At the DFT-HSE06 level, C₂MgSbV₄ in No. 187 shows a density of states within about 0.2 eV of the Fermi level of 0.494 states/eV per atom.

According to DFT-HSE06, AlFeMn₂ in No. 123 (remark: doubtful: it relaxed to a cell whose proportions differ from the given one's by over 8%) has a density of states within about 0.2 eV of the Fermi level of 0.306 states/eV per atom, a spin polarisation near the Fermi level of -7.99 %, a shear modulus (Hill average) of 66.15 GPa, a Young's modulus (Hill average) of 159.3 GPa, an elastic constant C11 of 138.3 GPa and an elastic constant C12 of 58.27 GPa.

At the DFT-PBEsol level, HfIr₂Mn in No. 225 shows a density of states within about 0.2 eV of the Fermi level of 0.269 states/eV per atom, a mean Fermi velocity of 4.056 10⁵ m/s, a spin polarisation near the Fermi level of -32.74 % and a largest spin moment on one atom of 3.876 μB.

At the LDA+U+SOC level, LaNi₄Sn in No. 65 shows a density of states within about 0.2 eV of the Fermi level of 0.749 states/eV per atom.

At the HISS level, CoPTa₄ in No. 97 shows a density of states within about 0.2 eV of the Fermi level of 0.185 states/eV per atom.

According to MS-PBEl, Ru₅ScZr₄ in No. 123 has a density of states within about 0.2 eV of the Fermi level of 0.276 states/eV per atom.

According to DFT-HSE06, Pt4Pd3In in I4/mmm (on the lattice of Pt4Pd3Al) has a density of states within about 0.2 eV of the Fermi level of 0.805 states/eV per atom.

At the DFT-r2SCAN level, LaRu2As2 in I4/mmm shows a density of states within about 0.2 eV of the Fermi level of 0.487 states/eV per atom, a Drude plasma energy (mean over directions) of 4.163 eV, a Drude plasma energy (in the basal plane) of 3.422 eV, a Drude plasma energy (along c) of 5.345 eV, a resistivity times mean free path, ρλ (mean over directions) of 15.20 10⁻¹⁶ Ω m² and a resistivity times mean free path, ρλ (in the basal plane) of 22.51 10⁻¹⁶ Ω m².

At the HSE12s level, Co2TiSi2 in I4/mmm shows a density of states within about 0.2 eV of the Fermi level of 0.335 states/eV per atom.

At the vdW-DF-cx level, Co₆MoTi in No. 123 shows a density of states within about 0.2 eV of the Fermi level of 0.926 states/eV per atom.

According to LDA (VWN), rutile molybdenum dioxide in No. 136 has a density of states within about 0.2 eV of the Fermi level of 0.940 states/eV per atom, a spin polarisation near the Fermi level of 31.32 % and a largest spin moment on one atom of 0.925 μB.

At the DFT (LDA) level, Ba2MnO2Cl2 in I4/mmm (remark: not the ground state) shows a density of states within about 0.2 eV of the Fermi level of 0.302 states/eV per atom, a spin polarisation near the Fermi level of -76.25 % and a largest spin moment on one atom of 4.228 μB.